orthorhombic Ca₂Fe₂O₅ (dicalcium ferrite) (Ima2) by r2SCAN+U => nearest neighbours (Fe–O) 1.85 Å, nearest neighbours (Ca–O) 2.31 Å
tetragonal ordered PtSe₀.₅S₀.₅ (P4̄m2), at 300 K by r2SCAN => lattice thermal conductivity 49 W/(m K), isotopically pure lattice thermal conductivity 50 W/(m K), lattice thermal conductivity in 100 nm grains 17 W/(m K), lattice thermal diffusivity 26 mm²/s, isochoric heat capacity 1.86 MJ/(m³ K), heat capacity weighted anharmonic linewidth percent of frequency 0.31
tetragonal Ru₂ZrSn (P4/mmm) by HSE06 => computed band gap with spin-orbit coupling 0.00 eV
diamond (carbon), P–Be complex (P_C–Be_C) by HSE06 => binding energy (positive if they attract) (Be_C(0) + P_C(+1) → Be_C–P_C(+1)) 1.70 eV, binding energy (positive if they attract) (Be_C(-1) + P_C(+1) → Be_C–P_C(0)) 1.57 eV, binding energy (positive if they attract) (Be_C(-2) + P_C(+1) → Be_C–P_C(-1)) 2.04 eV
Ti3CrTe6 (R-3) by PBEsol+SOC => net moment 0.36 μB per atom
tetragonal Mg₂AgInSe₄ (I4̄2m), at 4 GPa by r2SCAN (remark: without LO-TO splitting) => top optical phonon 314 cm⁻¹
InNb3O9 (P21) by r2SCAN => volume 12.1 Å³ per atom
tetragonal MgAs₂ (I4₁22), Sn-for-As substitution (Sn_As), in the growth that favours it most by r2SCAN with HSE06 band edges => formation energy with Fermi level at valence band top (charge +3) 0.87 eV, formation energy with Fermi level at valence band top (charge +2) 1.56 eV, formation energy with Fermi level at valence band top (charge +1) 1.21 eV, formation energy with Fermi level at valence band top (charge 0) 1.64 eV, formation energy with Fermi level at valence band top (charge -1) 2.39 eV
pyrite-type platinum diarsenide, holes by r2SCAN+SOC (remark: The undoped crystal's own electrons and holes change the coefficient by 10 μV/K or more up to 10¹⁹ per cm³ at 600 K and up to 10¹⁹ at 900 K, and the second set's often at heavier doping and lower temperature too. Those values hang on the gap, and on giving electrons and holes the same relaxation time. r2SCAN usually makes a gap too narrow. HSE06 gives these bands a gap of 0.64 eV) => Seebeck coefficient at 300 K (doping 1e+18 per cm³) 525 μV/K, Seebeck coefficient at 300 K (doping 1e+19 per cm³) 329 μV/K, Seebeck coefficient at 300 K (doping 1e+20 per cm³) 149 μV/K, Seebeck coefficient at 300 K (doping 1e+21 per cm³) 47 μV/K
BaSrPdIn (R3m) by r2SCAN+rVV10 => interband ε2 (3 eV) 4.6, interband ε2 (5 eV) 2.7
rhombohedral TlHoSe₂ (R3̄m), electron carriers by r2SCAN+SOC => Seebeck coefficient at 900 K (doping 1e+18 per cm³) -780 μV/K, Seebeck coefficient at 900 K (doping 1e+19 per cm³) -585 μV/K, Seebeck coefficient at 900 K (doping 1e+20 per cm³) -388 μV/K, Seebeck coefficient at 900 K (doping 1e+21 per cm³) -200 μV/K
La5Au2As (Pbam), (120) surface by r2SCAN+rVV10 => surface energy 0.91 J/m²